Simulation summary

r2SCAN+rVV10 run on CaMg2P2 (P-3m1) finished: heat of formation = -1.15 eV atom⁻¹
r2SCAN run on ScIr2Sn2 (Pmmn) finished: heat of formation = -0.66 eV atom⁻¹
r2SCAN+rVV10 run on Zn₄KAs₂P (P4/mmm, No. 123) finished: heat of formation = -0.38 eV atom⁻¹
r2SCAN run on Tb₅Si₃B (P6₃/mcm, No. 193) finished: heat of formation = -0.61 eV atom⁻¹
r2SCAN run on eta-Hf₃N₂ (R-3m, No. 166) finished: heat of formation = -1.61 eV atom⁻¹
TPSS run on Al₂Sr₂Si₂P₃N₃ (P1, No. 1) (remark: doubtful: it includes the strain energy of another functional's geometry) finished: heat of formation = -0.92 eV atom⁻¹
r2SCAN run on Pd6Sn2P (P-62m) finished: heat of formation = -0.54 eV atom⁻¹
PBEsol run on Sr₄N₂BrI (R-3m, No. 166) finished: heat of formation = -1.34 eV atom⁻¹
r2SCAN run on Ca2Pt5Be4 (Fmmm) finished: heat of formation = -0.87 eV atom⁻¹
r2SCAN+rVV10 run on Sr₃NaSbO₆ (R-3c, No. 167) finished: heat of formation = -2.65 eV atom⁻¹
r2SCAN run on SnInYBr₆ (P312, No. 149) finished: heat of formation = -1.52 eV atom⁻¹
r2SCAN run on LiMgAg6 (Fm-3m) finished: heat of formation = -0.12 eV atom⁻¹